{"compound": "RbH2PO3", "space_group": "P21/c", "method": "r²SCAN", "theoretical E_gap [eV]": 7.08}
{"compound": "monoclinic CuF2", "method": "rVV10", "theoretical E_gap [eV]": 0.59}
{"compound": "BaO6", "space_group": "C2/c", "method": "SOGGA", "theoretical E_gap [eV]": 0.00}
{"compound": "Hf3GeN2", "space_group": "P63/mmc", "method": "sX-LDA", "theoretical E_gap [eV]": 0.00}